Calculated properties

crystal; space group; method; B/G ratio; longitudinal elastic wave velocity (v_l) [km/s]; transverse acoustic velocity [km/s]; average speed of sound [km/s]; T_Debye [K]; minimum lattice thermal conductivity [W m⁻¹ K⁻¹]
monoclinic ZrSmF7; P21; DFT (r2SCAN); 1.75; 4.62; 2.63; 2.92; 344; 0.86